Calculated properties

Formula	Space group	System	Theory	Density of states within about 0.2 eV of the Fermi energy [states/eV per atom]
LaPd$_4$Zn intermetallic	Cmmm	-	r2SCAN	0.329
Ti2MoAlN2	Imm2	at 8 GPa	LDA	0.623